Simulation summary

DFT-r2SCAN gives the (10-10) langasite-type La₃Ga₅SnO₁₄ surface (O-terminated, with GaO beneath, from the bulk band edges) a surface electron affinity (EA) of 2.89 eV.
HISS predicts that the (11-20) LiNbO3-type MgTiO₃ surface (space group R3c, no. 161) (d_slab = 10.1 Å) has a surface electron affinity (EA) of 3.38 eV.
DFT-r2SCAN gives the (10-10) hexagonal F1 La1 O3 Si1 surface (space group P-62c, no. 190) (terminated by 2 O, with 2 La beneath, from the bulk band edges) a surface electron affinity (EA) of 0.67 eV.
r²SCAN+rVV10 predicts that the (001) monoclinic F1 In1 S4 Sb2 surface (space group C2/m, no. 12) (SbS-terminated, with S beneath, from the bulk band edges) has a surface electron affinity (EA) of 3.90 eV.
DFT-r2SCAN predicts that the (010) orthorhombic LaYO₃ surface (terminated by a half-occupied layer of LaO, with O beneath, from the bulk band edges) has a surface electron affinity (EA) of -1.05 eV.
DFT-HSE06 gives the (010) monoclinic C6 Cs2 K1 N6 Rh1 surface (space group P2₁/c, no. 14) (N-terminated, with CN and C beneath, from the bulk band edges) a surface electron affinity (EA) of 1.55 eV.
DFT-HSE06 gives the (001) tetragonal Ba1 Mn1 Pr2 S5 surface (space group I4/mcm, no. 140) (terminated by a half-occupied layer of S, with Pr₂S beneath, from the bulk band edges) (remark: 4f levels left out) a surface electron affinity (EA) of 4.50 eV.
DFT-HSE06 gives the (001) surface of tetragonal SrSnO3 (space group I4/mcm) (ending in SrO over SnO2, from the bulk band edges) a surface electron affinity (EA) of 1.69 eV.
DFT-HSE06 gives the (001) tetragonal Al1 Cu2 Ga1 Te4 surface (space group I-4, no. 82) (terminated by Cu (out of CuGa), with 2 Te beneath, from the bulk band edges) a surface electron affinity (EA) of 4.48 eV.
DFT-HSE06 gives the (01-12) rhombohedral K₂Sn₂O₃ surface (Sn₂O₂-terminated, with K₂O beneath, from the bulk band edges) a surface electron affinity (EA) of 1.94 eV.
DFT-HSE06 gives the (001) monoclinic Cu1 O6 Pt1 Sr3 surface (space group C2/c, no. 15) (O-terminated, with SrCu beneath, from the bulk band edges) a surface electron affinity (EA) of 1.51 eV.
r²SCAN+rVV10 gives the (001) monoclinic Ag1 Al4 In1 Te8 surface (space group C2, no. 5) (terminated by a half-occupied layer of Te, with Te and AgAl beneath, from the bulk band edges) a surface electron affinity (EA) of 5.01 eV.
PBEsol+D3(BJ) predicts that the (010) surface of K2SrZn2S4 (space group C2/m) (8.0 Å film) has a surface electron affinity (EA) of 2.23 eV.
DFT-r2SCAN predicts that the (001) monoclinic Ag1 Bi3 S5 surface (space group C2/m, no. 12) (terminated by a half-occupied layer of Ag, with S beneath, from the bulk band edges) has a surface electron affinity (EA) of 4.19 eV.
r²SCAN+rVV10 gives the (100) tetragonal Ca1 Cu2 Ge1 S4 surface (space group I-42m, no. 121) (d_slab = 8.7 Å) a surface electron affinity (EA) of 3.79 eV.